Calculations on Al incorporated on the Sn sublattice in ZnIn2SnP4 (I-42m, #121) with HSE yield a trap level E_t − E_v (0/-) of 0.03 eV and a trap depth E_c − E_t (0/-) of 1.42 eV.

Calculations on the complex formed by Ca incorporated on the Al sublattice and Cu at an interstitial site in sapphire (alumina) with PBE0 (remark: the host may rearrange around Ca_Al–Cu_i(-2)) yield a trap level E_t − E_v (0/2-) of 7.78 eV.